DFT results

crystal, symmetry, functional, result
rhombohedral MoW3, "R-3m, rhombohedral", EAM (force field), unit cell volume (hexagonal axes) 190.5 Å³; number of formula units Z 3
monoclinic PtAl, "C2/m, monoclinic", r2SCAN, volume of the conventional unit cell (Z = 4) 116.9 Å³
cubic indium nitride, -, r2SCAN+D4, unit-cell volume (8 atoms) 124.4 Å³
orthorhombic LaAuSe2, "Pnnm, orthorhombic", HSE06, conventional cell volume (8 atoms) 230.8 Å³; volume per atom 28.85 Å³
orthorhombic tridymite (silica), "C2221, orthorhombic", r2SCAN+D3(BJ), unit-cell volume (24 atoms) 344.5 Å³
cubic RuRh7Ga8, "Pm-3m, cubic", r2SCAN, unit-cell volume 216.0 Å³; number of formula units Z 1
BiScTe3, R3m, r2SCAN+rVV10, "unit cell volume (hexagonal axes, 15 atoms) 484.1 Å³"
orthorhombic BaPdPt2O6, "Cmmm, orthorhombic", MACE-MPA-0 (machine-learned potential), volume of the unit cell 267.7 Å³; number of atoms in the cell 20
hexagonal CdZnSSe, "P-6m2, hexagonal", rev-vdW-DF2, unit cell volume 211.3 Å³; number of atoms in the cell 8
rhombohedral LaAuTe2, "R-3m, rhombohedral", PBEsol, "unit cell volume (hexagonal axes, Z = 3) 350.4 Å³; volume per atom 29.20 Å³"
BeCdO2, Pmn21, r2SCAN+D3(BJ), conventional cell volume 80.62 Å³; number of atoms in the cell 8
SrNiGe3, I4mm, PBEsol, cell volume V 185.8 Å³; number of formula units Z 2; volume per atom 18.58 Å³
trigonal La3SeS2, "P-3m1, trigonal", optB88-vdW, volume of the conventional unit cell 158.3 Å³; number of atoms in the cell 6; volume per atom 26.39 Å³
trigonal Mg6S4SeTe, "P3m1, trigonal", PET-OMat-S (machine-learned potential), unit-cell volume (Z = 1) 304.8 Å³
cubic LuOs, "Pm-3m, cubic", r2SCAN, unit cell volume 36.62 Å³; number of formula units Z 1
Ag2CuSiSe4, I-42m, PBEsol, cell volume V 362.4 Å³; number of atoms in the cell 16
L12 Pd3Fe, -, MEAM (force field), unit cell volume (4 atoms) 56.91 Å³
monoclinic Bi3SbSeTe5, "Cm, monoclinic", PET-OMAD-S (machine-learned potential), unit-cell volume 643.5 Å³; number of formula units Z 2
NbIrGe, P-6m2, mBEEF, unit-cell volume (3 atoms) 44.83 Å³
CdMn4Se5, I-4, r2SCAN+rVV10, unit cell volume (Z = 2) 506.0 Å³; volume per atom 25.30 Å³
L1₁-ordered PtCu, -, CHGNet 0.3.0 (machine-learned potential), conventional cell volume (hexagonal axes) 84.06 Å³; number of formula units Z 3
monoclinic Ba5C2F2, "Cm, monoclinic", r2SCAN, volume of the conventional unit cell 3726 Å³; number of atoms in the cell 108; volume per atom 34.50 Å³
triclinic C12H8P8, "P-1, triclinic", r2SCAN+rVV10, unit cell volume (56 atoms) 775.0 Å³
orthorhombic C7H16N2O9, "P21212, orthorhombic", r2SCAN+rVV10, unit-cell volume (Z = 2) 574.6 Å³
monoclinic Na2PuZr2Te6, "C2/m, monoclinic", r2SCAN+rVV10, unit cell volume 692.8 Å³; number of atoms in the cell 22
TiWSi4, Amm2, PBEsol, unit cell volume (12 atoms) 165.5 Å³; volume per atom 13.79 Å³
orthorhombic Pd2PtAl6, "Immm, orthorhombic", PBEsol, unit cell volume 306.5 Å³; number of atoms in the cell 18
trigonal ScCu2InO4, "P-3m1, trigonal", PBE, volume of the conventional unit cell (8 atoms) 108.9 Å³
monoclinic Co3PtCu4, "P2/m, monoclinic", EAM (force field), unit cell volume (8 atoms) 93.46 Å³
Ti2Ru3Ni, R-3m, LDA, "conventional cell volume (hexagonal axes, Z = 3) 248.9 Å³; volume per atom 13.83 Å³"
orthorhombic Ca3Mg3Ge2O2, "Fmm2, orthorhombic", MACE-MPA-0 (machine-learned potential), cell volume V (Z = 4) 751.8 Å³; volume per atom 18.80 Å³
monoclinic Ru2GeP, "P21/c, monoclinic", r2SCAN, unit cell volume 224.2 Å³; number of atoms in the cell 16